First-principles data

[PET-OMAD-S (machine-learned potential)] Y2HfTi3Ir4 [C222, orthorhombic]: conventional cell volume = 386.9 Å³, number of formula units Z = 2
[r2SCAN meta-GGA] AuAsF6 [Fm-3m, cubic] (remark: doubtful): conventional cell volume = 596.0 Å³, number of atoms in the cell = 32, volume per atom = 18.62 Å³
[PET-OMat-S (machine-learned potential)] Pt2B [P4/mmm, tetragonal]: conventional cell volume (Z = 1) = 39.56 Å³, volume per atom = 13.19 Å³
[DFT (PBE)] In3P2As [Imm2]: conventional cell volume = 327.3 Å³, number of atoms in the cell = 12
[r2SCAN meta-GGA] Ca3RuCu2 [Cmcm, orthorhombic]: conventional cell volume = 558.5 Å³, number of atoms in the cell = 24
[r2SCAN meta-GGA] tantalum arsenide (TaAs) [Pnma, orthorhombic]: conventional cell volume = 142.2 Å³, number of atoms in the cell = 8
[DFT (PBEsol)] Pb3Ge4 [R-3m]: conventional cell volume (hexagonal axes, Z = 6) = 1275 Å³, volume per atom = 30.37 Å³
[rVV10] Tl2Ga2STe3 [P3m1, trigonal]: conventional cell volume (8 atoms) = 261.8 Å³, volume per atom = 32.73 Å³
[r²SCAN+rVV10] Nb3WC4 [R-3m]: conventional cell volume (hexagonal axes) = 263.0 Å³, number of formula units Z = 3
[LDA+U] SnVAsO6 [P312, trigonal] (remark: not the ground state): conventional cell volume (9 atoms) = 92.87 Å³
[r²SCAN+U] Ba8BiCr7F40 [P1, triclinic]: conventional cell volume = 800.8 Å³, number of atoms in the cell = 56
[r²SCAN+D3(BJ)] MgZn2-type HfAl2: conventional cell volume (Z = 4) = 202.1 Å³
[HISS] NbNiIrPt [Pmmm, orthorhombic]: conventional cell volume (Z = 1) = 55.85 Å³
[MACE-MPA-0 (machine-learned potential)] In6AlGaPtO8 [F-43m, cubic]: conventional cell volume = 1036 Å³, number of formula units Z = 4
[r²SCAN+rVV10] monoclinic Ga2S3 [Cc]: conventional cell volume (Z = 4) = 426.8 Å³
[WC] Zr2AuAl3 [R-3m, rhombohedral]: conventional cell volume (hexagonal axes) = 314.4 Å³, number of formula units Z = 3